First-principles data

MgZn4S4Te (P1); DFT (r2SCAN); electron effective mass 0.19 m_0